{"compound": "NaMnPO₅", "space_group": "P1̄", "method": "DFT (PBEsol)", "remark": "doubtful", "m_e* [mₑ]": 2.19}
{"compound": "MgZnSe₂", "space_group": "R3̄m", "method": "SG4", "m_e* [mₑ]": 0.22}
{"compound": "Ba₃NiGe₂O₈", "space_group": "P3̄m1", "method": "r2SCAN+U", "m_e* [mₑ]": 6.30}
{"compound": "CdHgZn₂Se₄", "space_group": "Cm", "method": "TASK", "m_e* [mₑ]": 0.13}
{"compound": "RbK3Cd2H8", "space_group": "P-3m1", "method": "DFT (r2SCAN)", "m_e* [mₑ]": 1.20}
{"compound": "Rb₂KVH₆", "space_group": "Fm3̄m", "method": "DFT (r2SCAN)", "m_e* [mₑ]": 35.00}
{"compound": "Sr₃SeS₂", "space_group": "P3̄m1", "method": "r2SCAN+rVV10", "m_e* [mₑ]": 0.41}
{"compound": "LiVRhTl", "space_group": "F4̄3m", "method": "DFT (r2SCAN)", "remark": "doubtful", "m_e* [mₑ]": 0.69}
{"compound": "Ra₃CdTa₂O₉", "space_group": "P3̄m1", "method": "DFT (r2SCAN)", "m_e* [mₑ]": 1.50}
{"compound": "CsHgAsCl₆", "space_group": "P312", "method": "r2SCAN+rVV10", "m_e* [mₑ]": 1.40}
{"compound": "Cs₃La₂ScS₆", "space_group": "Cm", "method": "DFT (r2SCAN)", "remark": "doubtful", "m_e* [mₑ]": 0.75}
{"compound": "La(SeO₄)F", "space_group": "C2/m", "method": "DFT (r2SCAN)", "m_e* [mₑ]": 1.90}
{"compound": "Na₂CePrS₄", "space_group": "P2/m", "method": "DFT (r2SCAN)", "m_e* [mₑ]": 0.92}
{"compound": "MgV₂Cl₆", "space_group": "C2/m", "method": "rVV10", "remark": "not the ground state; doubtful", "m_e* [mₑ]": 1.37}
{"compound": "Ga₂Sc₃N₅", "space_group": "C2/m", "system": "+2% isotropic strain within the (010) plane", "method": "DFT (PBEsol)", "remark": "doubtful", "m_e* [mₑ]": 0.43}
{"compound": "BaSr₂TiO₅", "space_group": "Immm", "method": "DFT (r2SCAN)", "m_e* [mₑ]": 2.40}
{"compound": "Cd₄PbS₅", "space_group": "R3m", "method": "DFT (PBEsol)", "m_e* [mₑ]": 0.22}
{"compound": "Ba2ScNaO4", "space_group": "P4/mmm", "method": "SCAN+rVV10", "m_e* [mₑ]": 0.47}
{"compound": "Sr2BrCl3", "space_group": "Amm2", "method": "r2SCAN+rVV10", "m_e* [mₑ]": 0.45}
{"compound": "LiCe₂Br₆", "space_group": "C2/m", "method": "r2SCAN+rVV10", "m_e* [mₑ]": 27.00}
{"compound": "Sr₂InTaO₆", "space_group": "Fm3̄m", "method": "DFT (r2SCAN)", "m_e* [mₑ]": 3.20}
{"compound": "Ca6HfSe2S6", "space_group": "Fm-3m", "method": "DFT (PBEsol)", "m_e* [mₑ]": 0.52}
{"compound": "Xe", "space_group": "Fm-3m", "method": "r2SCAN+D3(BJ)", "m_e* [mₑ]": 0.40}
{"compound": "double perovskite La₂MgPtO₆", "method": "DFT (r2SCAN)", "m_e* [mₑ]": 1.90}